Crystal & Functional & Remark & Result \\
\hline
Fm-3m GeTe(111) on C2/c SrGa4O7(110) & r2SCAN+rVV10 & - & work of separation 0.95 J/m²; shortest distance across 1.85 Å; interface dipole 1.06 eV \\
Al(111) [Fm-3m]/Mg(0001) [P6_3/mmc] junction & r2SCAN+rVV10 & - & work of separation 1.44 J/m²; shortest distance across 2.76 Å; contact potential 0.294 eV \\
ZrPtGe(100) [Pnma]/Ru(10-10) [P6_3/mmc] junction, fit 2 & r2SCAN+rVV10 & - & work of separation 4.68 J/m²; shortest distance across 2.40 Å; contact potential -1.20 eV \\
Cu2GeTe3(121) [Imm2]/LaBr3(10-10) [P6_3/m] junction & r2SCAN+rVV10 & this method failed a lab check: work of separation & work of separation 0.23 J/m² \\
CoAl(100) [Pm-3m]/Mo(100) [Im-3m] junction & r2SCAN+rVV10 & - & work of separation 5.49 J/m²; shortest distance across 2.32 Å; contact potential 0.27 eV \\
NbB2(10-11) [P6/mmm]/WSe2(0001) [P6_3/mmc] junction & r2SCAN+rVV10 & this method failed a lab check: work of separation & work of separation 0.651 J/m² \\
In(101) [I4/mmm]/LaSeF(0001) [P6_3/mmc] junction & r2SCAN+rVV10 & this method failed a lab check: work of separation & work of separation 0.624 J/m² \\
BaF2(110) [Fm-3m]/Ba2CaWO6(112) [I4/m] junction & r2SCAN+rVV10 & - & work of separation 1.21 J/m²; shortest distance across 2.28 Å; interface dipole -0.649 eV \\